DFT-r2SCAN predicts that MoCr2Ge [P42/mmc] has a Cr quadrupolar coupling magnitude of 6.33 MHz, a position of the highest-frequency peak in the chromium NQR spectrum of 3.32 MHz, a V_zz(Ge) of -4.99 ×10²¹ V/m², a germanium electric field gradient (EFG) asymmetry parameter of 0.01, a Ge quadrupolar coupling magnitude of 23.6 MHz and a position of the highest-frequency peak in the germanium NQR spectrum of 3.94 MHz. DFT-r2SCAN gives CuN2Ti4Zn [P-6m2, No. 187] a Zn quadrupolar coupling magnitude of 29.0 MHz, a position of the highest-frequency peak in the zinc NQR spectrum of 8.70 MHz, a V_zz(N) of -0.09 ×10²¹ V/m², a nitrogen electric field gradient (EFG) asymmetry parameter of 0.00, a N quadrupolar coupling magnitude of 0.046 MHz and a position of the highest-frequency peak in the nitrogen NQR spectrum of 0.035 MHz. r²SCAN+rVV10 predicts that Cl6Cs2InNd [P2_1/c, No. 14] has an In quadrupolar coupling magnitude of 24.1 MHz and a position of the highest-frequency peak in the indium NQR spectrum of 3.97 MHz. DFT-r2SCAN gives Cu2La8Mg [C2/m, No. 12] a Cu quadrupolar coupling magnitude of 18.4 MHz and a position of the highest-frequency peak in the copper NQR spectrum of 9.54 MHz. r²SCAN+U gives CrKO7V2 [P2/c, No. 13] a Cr quadrupolar coupling magnitude of 9.21 MHz, a position of the highest-frequency peak in the chromium NQR spectrum of 5.20 MHz, a V_zz(V) of -4.26 ×10²¹ V/m², a vanadium electric field gradient (EFG) asymmetry parameter of 0.29, a V quadrupolar coupling magnitude of 5.35 MHz and a position of the highest-frequency peak in the vanadium NQR spectrum of 1.14 MHz. DFT-r2SCAN gives Al3PdSc2 [P6_3/mmc, No. 194] a Pd quadrupolar coupling magnitude of 30.5 MHz, a position of the highest-frequency peak in the palladium NQR spectrum of 9.14 MHz, a V_zz(Al) of -0.96 ×10²¹ V/m², an aluminum electric field gradient (EFG) asymmetry parameter of 0.66, an Al quadrupolar coupling magnitude of 3.42 MHz and a position of the highest-frequency peak in the aluminum NQR spectrum of 0.957 MHz. DFT-r2SCAN predicts that Al8PdTi2 [P4/mmm, No. 123] has a Pd quadrupolar coupling magnitude of 71.1 MHz and a position of the highest-frequency peak in the palladium NQR spectrum of 21.3 MHz. DFT-r2SCAN gives double perovskite strontium magnesium tungstate [I4/m, No. 87] a Mg quadrupolar coupling magnitude of 0.412 MHz, a position of the highest-frequency peak in the magnesium NQR spectrum of 0.124 MHz, a V_zz(W) of 1.81 ×10²¹ V/m² and a tungsten electric field gradient (EFG) asymmetry parameter of 0.00. r²SCAN+rVV10 gives CsHgScTe3 [Cmcm] a Sc quadrupolar coupling magnitude of 12.7 MHz and a position of the highest-frequency peak in the scandium NQR spectrum of 2.72 MHz. DFT-r2SCAN gives AsSTi [Immm, No. 71] an As quadrupolar coupling magnitude of 126 MHz, a position of the highest-frequency peak in the arsenic NQR spectrum of 65.0 MHz, a V_zz(S) of -1.12 ×10²¹ V/m², a sulfur electric field gradient (EFG) asymmetry parameter of 0.56, a S quadrupolar coupling magnitude of 1.88 MHz and a position of the highest-frequency peak in the sulfur NQR spectrum of 0.986 MHz. r²SCAN+U predicts that F6K2NaTi [Immm, No. 71] has a Na quadrupolar coupling magnitude of 0.190 MHz, a position of the highest-frequency peak in the sodium NQR spectrum of 0.096 MHz, a V_zz(Ti) of 8.91 ×10²¹ V/m², a titanium electric field gradient (EFG) asymmetry parameter of 0.17, a Ti quadrupolar coupling magnitude of 53.2 MHz and a position of the highest-frequency peak in the titanium NQR spectrum of 11.4 MHz. DFT-r2SCAN gives MgInAlF6 [P312] an In quadrupolar coupling magnitude of 58.9 MHz, a position of the highest-frequency peak in the indium NQR spectrum of 9.82 MHz, a V_zz(Al) of 0.20 ×10²¹ V/m², an aluminum electric field gradient (EFG) asymmetry parameter of 0.00, an Al quadrupolar coupling magnitude of 0.716 MHz and a position of the highest-frequency peak in the aluminum NQR spectrum of 0.215 MHz. DFT-r2SCAN gives Au4GeSi3Sr2 [P-4m2, No. 115] a Ge quadrupolar coupling magnitude of 42.3 MHz and a position of the highest-frequency peak in the germanium NQR spectrum of 7.05 MHz. DFT-r2SCAN gives HfZrAl6 [I4mm] a Zr quadrupolar coupling magnitude of 5.87 MHz and a position of the highest-frequency peak in the zirconium NQR spectrum of 1.76 MHz. DFT-r2SCAN predicts that AlMoSbO6 [P-31c] has a Mo quadrupolar coupling magnitude of 7.95 MHz, a position of the highest-frequency peak in the molybdenum NQR spectrum of 2.38 MHz, a V_zz(Sb) of 3.95 ×10²¹ V/m², an antimony electric field gradient (EFG) asymmetry parameter of 0.03, a Sb quadrupolar coupling magnitude of 51.9 MHz and a position of the highest-frequency peak in the antimony NQR spectrum of 15.6 MHz. DFT-r2SCAN predicts that AlTi2V2 [I4/mmm, No. 139] has a V quadrupolar coupling magnitude of 2.28 MHz, a position of the highest-frequency peak in the vanadium NQR spectrum of 0.486 MHz, a V_zz(Al) of -0.83 ×10²¹ V/m², an aluminum electric field gradient (EFG) asymmetry parameter of 0.45, an Al quadrupolar coupling magnitude of 2.94 MHz and a position of the highest-frequency peak in the aluminum NQR spectrum of 0.851 MHz. DFT-r2SCAN predicts that Ge2HfO9Sr3 [P-3m1, No. 164] has a Ge quadrupolar coupling magnitude of 2.42 MHz and a position of the highest-frequency peak in the germanium NQR spectrum of 0.403 MHz. DFT-r2SCAN predicts that BeO4Rb2Si [Fddd, No. 70] has a Be quadrupolar coupling magnitude of 0.061 MHz, a position of the highest-frequency peak in the beryllium NQR spectrum of 0.030 MHz, a V_zz(Si) of -2.75 ×10²¹ V/m², a silicon electric field gradient (EFG) asymmetry parameter of 0.26, a V_zz(O) of 3.46 ×10²¹ V/m² and an oxygen electric field gradient (EFG) asymmetry parameter of 0.43. DFT-r2SCAN gives Ir3TiZr2 [Immm, No. 71] a Ti quadrupolar coupling magnitude of 11.7 MHz and a position of the highest-frequency peak in the titanium NQR spectrum of 2.29 MHz. DFT-r2SCAN predicts that CuHfNaS3 [Cmcm, No. 63] has a Cu quadrupolar coupling magnitude of 3.41 MHz, a position of the highest-frequency peak in the copper NQR spectrum of 1.72 MHz, a V_zz(Hf) of 10.5 ×10²¹ V/m², a hafnium electric field gradient (EFG) asymmetry parameter of 0.05, a Hf quadrupolar coupling magnitude of 857 MHz and a position of the highest-frequency peak in the hafnium NQR spectrum of 184 MHz. DFT-r2SCAN gives AgAlCl6Mg [P-31c, No. 163] a Cl quadrupolar coupling magnitude of 20.3 MHz and a position of the highest-frequency peak in the chlorine NQR spectrum of 11.4 MHz. DFT-r2SCAN predicts that B2Hf2Ru5V [P4/mbm, No. 127] has a V quadrupolar coupling magnitude of 0.784 MHz, a position of the highest-frequency peak in the vanadium NQR spectrum of 0.168 MHz and a V_zz(B) of -0.03 ×10²¹ V/m². DFT-r2SCAN predicts that GdNaP2S6 [P-1, No. 2] has a Gd quadrupolar coupling magnitude of 223 MHz and a position of the highest-frequency peak in the gadolinium NQR spectrum of 125 MHz. DFT-r2SCAN gives Ge3Ta3Ti2 [P6_3/mcm, No. 193] a Ta quadrupolar coupling magnitude of 286 MHz, a position of the highest-frequency peak in the tantalum NQR spectrum of 60.0 MHz, a V_zz(Ge) of 10.3 ×10²¹ V/m², a germanium electric field gradient (EFG) asymmetry parameter of 0.98, a Ge quadrupolar coupling magnitude of 48.9 MHz and a position of the highest-frequency peak in the germanium NQR spectrum of 7.49 MHz. r²SCAN+U predicts that AsMnO2 [P-1, No. 2] has an As quadrupolar coupling magnitude of 180 MHz, a position of the highest-frequency peak in the arsenic NQR spectrum of 89.9 MHz, a V_zz(O) of 4.37 ×10²¹ V/m², an oxygen electric field gradient (EFG) asymmetry parameter of 0.75, an O quadrupolar coupling magnitude of 2.70 MHz and a position of the highest-frequency peak in the oxygen NQR spectrum of 0.746 MHz. DFT-r2SCAN gives La2O9Ti3 [P6_3/m, No. 176] a Ti quadrupolar coupling magnitude of 36.2 MHz and a position of the highest-frequency peak in the titanium NQR spectrum of 7.76 MHz. r²SCAN+rVV10 predicts that Cl12CuFr4Sb2 [C2/m, No. 12] has a Sb quadrupolar coupling magnitude of 94.3 MHz and a position of the highest-frequency peak in the antimony NQR spectrum of 27.6 MHz. r²SCAN+U predicts that CsF6FeRb [I-4m2, No. 119] has a Rb quadrupolar coupling magnitude of 0.775 MHz, a position of the highest-frequency peak in the rubidium NQR spectrum of 0.388 MHz, a V_zz(Fe) of 8.77 ×10²¹ V/m² and an iron electric field gradient (EFG) asymmetry parameter of 0.00. DFT-r2SCAN predicts that Sr2Ag4ZnSn3 [P-4m2] has a Zn quadrupolar coupling magnitude of 5.29 MHz and a position of the highest-frequency peak in the zinc NQR spectrum of 1.59 MHz. DFT-r2SCAN predicts that Hf2Co2Ir2ZnAl [P-4m2] has a Zn quadrupolar coupling magnitude of 0.590 MHz, a position of the highest-frequency peak in the zinc NQR spectrum of 0.158 MHz, a V_zz(Al) of -0.08 ×10²¹ V/m², an aluminum electric field gradient (EFG) asymmetry parameter of 0.81, an Al quadrupolar coupling magnitude of 0.269 MHz and a position of the highest-frequency peak in the aluminum NQR spectrum of 0.073 MHz. DFT-r2SCAN gives Li2PtS2 [Immm] a S quadrupolar coupling magnitude of 17.8 MHz and a position of the highest-frequency peak in the sulfur NQR spectrum of 9.22 MHz. DFT-r2SCAN gives Mg3SrZn3 [P6_3/m, No. 176] a Mg quadrupolar coupling magnitude of 1.99 MHz, a position of the highest-frequency peak in the magnesium NQR spectrum of 0.594 MHz, a V_zz(Zn) of 6.63 ×10²¹ V/m², a zinc electric field gradient (EFG) asymmetry parameter of 0.46, a Zn quadrupolar coupling magnitude of 19.6 MHz and a position of the highest-frequency peak in the zinc NQR spectrum of 5.65 MHz.